Simulation summary

Cu2InGaO4 [P-6m2] by PET-MAD-S 1.6 (machine-learned potential) => volume of the conventional unit cell 196.2 Å³, number of atoms in the cell 16, volume per atom 12.26 Å³